Computed values

Calculations on Mg<sub>2</sub>NiTa<sub>2</sub>O<sub>8</sub>(100) (space group C2/c, monoclinic) (half a plane of Ni termination above O) with r2SCAN+U yield an on-site magnetic moment μ of the outermost Ni atoms of 1.58 μB.